## tetragonal Rb4CoO4 in P4_2/nmc, no. 137
r²SCAN+U results
unit-cell volume (18 atoms): 363.6 Å³
volume per atom: 20.20 Å³

## tetragonal Nb4Pd3PtSi8 in I-42m, no. 121
PET-OMat-S (machine-learned potential) results
unit-cell volume: 493.5 Å³
number of atoms in the cell: 32
volume per atom: 15.42 Å³

## scheelite-type strontium molybdate
r2SCAN results
unit-cell volume (Z = 4): 350.9 Å³
volume per atom: 14.62 Å³

## RbFeTe2 in C2/c
PET-OMat-S (machine-learned potential) results
unit-cell volume (16 atoms): 571.2 Å³